Simulation summary

According to PBEsol+DMFT at 600 K with a fixed double counting, FePt5 (space group Cmmm) has a minimum of the magnetic-ion character at the VBM and at the CBM (DMFT, 0 if gapless or if the gap is set by a wide band) of 0.00 %. At the r²SCAN+DMFT at 600 K with a fixed double counting level, tetragonal Mn2B (space group I4/mcm) shows a minimum of the magnetic-ion character at the VBM and at the CBM (DMFT, 0 if gapless or if the gap is set by a wide band) of 0.00 %.